First-principles data

Formula & Case & Functional & Remark & Result \\
\hline
amorphous Zr2Al2O7 & interstitial O, mean over sites & hybrid DFT (HSE06) & this method missed its lab check; a learned potential made the glass; only 2 of 6 sites gave a value & vertical (Franck–Condon) -1 → 0 transition level above the VBM -0.09 eV; vertical charge transition level below the CBM, charge -1 to 0 5.35 eV \\
glassy SiN (atomic ratio Si:N = 42.9:57.1) & interstitial iron atom, averaged over sites & hybrid DFT (HSE06) & this method missed its lab check in oxides; a learned potential made the glass & vertical (Franck–Condon) 0 → +1 transition level above the VBM 1.62 eV; vertical charge transition level below the CBM, charge 0 to +1 2.58 eV \\
glassy O-Ta (28.6 at.% Ta, balance O) & lutetium substitutional on tantalum, averaged over sites & hybrid DFT (HSE06) & this method missed its lab check; a learned potential made the glass & vertical (Franck–Condon) -1 → -2 transition level above the VBM 3.53 eV; vertical charge transition level below the CBM, charge -1 to -2 1.35 eV \\
glassy O-La-Al (20 at.% La and 20 at.% Al, balance O) & germanium substitutional on aluminum, averaged over sites & hybrid DFT (HSE06) & this method missed its lab check; a learned potential made the glass & vertical (Franck–Condon) 0 → +1 transition level above the VBM 1.78 eV; vertical charge transition level below the CBM, charge 0 to +1 3.48 eV; vertical (Franck–Condon) 0 → -1 transition level above the VBM 4.95 eV; vertical charge transition level below the CBM, charge 0 to -1 0.31 eV; vertical (Franck–Condon) -1 → 0 transition level above the VBM 0.92 eV; vertical charge transition level below the CBM, charge -1 to 0 4.34 eV \\